Within r2SCAN meta-GGA, Tm2Ru3Ge5 [Ibam] is found to have a g(EF) of 0.14 per eV per atom.

Pd8As [I4/mmm] was studied in r2SCAN meta-GGA, where its g(EF) equals 1.16 per eV per atom.

VTe5 [Cmcm] was studied in r²SCAN+rVV10, where its g(EF) equals 0.12 per eV per atom.

Within r2SCAN meta-GGA, Zr3Ni2PtAl3 [P-62m] is found to have a g(EF) of 0.77 per eV per atom.

Within r²SCAN+rVV10, Bi3As [Pmm2] is found to have a g(EF) of 0.079 per eV per atom.

La2Ir7 [P63/mmc] was studied in r2SCAN meta-GGA, where its g(EF) equals 0.85 per eV per atom.

Within r2SCAN meta-GGA, Sc2W4Zn3C3 [C2/c] is found to have a g(EF) of 0.42 per eV per atom.

ordered AuTe0.5S0.5 [Cm] was studied in r²SCAN+rVV10, where its g(EF) equals 0.081 per eV per atom.

Within r2SCAN meta-GGA, BaPdPtGa5 [Imm2] is found to have a g(EF) of 0.28 per eV per atom.

ErNi2Si2 [I4/mmm] was studied in r2SCAN meta-GGA, where its g(EF) equals 0.60 per eV per atom.

La2Pd2Cu15 [R-3m] was studied in r2SCAN meta-GGA, where its g(EF) equals 0.31 per eV per atom.

Within r2SCAN meta-GGA, YMg4Pd2 [P42/mnm] is found to have a g(EF) of 0.50 per eV per atom.

Nb5Cr4Al [P4/mmm] was studied in r2SCAN meta-GGA, where its g(EF) equals 0.59 per eV per atom.

ScPd8Al2 [Immm] was studied in r2SCAN meta-GGA, where its g(EF) equals 0.31 per eV per atom.

Within r2SCAN meta-GGA, La3Zn4In7 [C2/m] is found to have a g(EF) of 0.40 per eV per atom.

Within r2SCAN meta-GGA, Y3Ir2PtZn3 [P-62m] is found to have a g(EF) of 0.56 per eV per atom.

LaPtTl [P-62m] was studied in r2SCAN meta-GGA, where its g(EF) equals 0.68 per eV per atom.

Within r2SCAN meta-GGA, Ti2AlSn3 [Amm2] is found to have a g(EF) of 0.38 per eV per atom.

Mg2Zr2CuAgAu2 [P-4m2] was studied in r2SCAN meta-GGA, where its g(EF) equals 0.41 per eV per atom.

Within r2SCAN meta-GGA, Mn17Fe12 [I-43m] is found to have a g(EF) of 0.57 per eV per atom.

Within r²SCAN+rVV10, ordered SbTe0.5Se2.5 [Cmcm] is found to have a g(EF) of 0.16 per eV per atom.

Within r2SCAN meta-GGA, BaPtIn2 [Cmcm] is found to have a g(EF) of 0.41 per eV per atom.

Within r2SCAN meta-GGA, Zr4PdPt [P4/mcc] is found to have a g(EF) of 1.03 per eV per atom.

Within r2SCAN meta-GGA, Ag4SbSe5 [I4/m] is found to have a g(EF) of 0.49 per eV per atom.

Sc5Co2Cu [I4/mcm] was studied in r2SCAN meta-GGA, where its g(EF) equals 0.83 per eV per atom.

Sc4SiCBi [Cmcm] was studied in r2SCAN meta-GGA, where its g(EF) equals 0.69 per eV per atom.

thulium monosulfide [Fm-3m] was studied in r2SCAN meta-GGA, where its g(EF) equals 0.41 per eV per atom.

Within r2SCAN meta-GGA, Ta3V3Pt2 [R32] is found to have a g(EF) of 0.77 per eV per atom.

Within r2SCAN meta-GGA, ε-cobalt [P4132] is found to have a g(EF) of 0.71 per eV per atom.

fluorite-type neptunium dihydride was studied in r2SCAN meta-GGA, where its g(EF) equals 0.28 per eV per atom.

Within r2SCAN meta-GGA, VCr5Ge2 [P-4m2] is found to have a g(EF) of 0.67 per eV per atom.

Ba2Bi3Sb2 [C2/m] was studied in r²SCAN+rVV10, where its g(EF) equals 0.40 per eV per atom.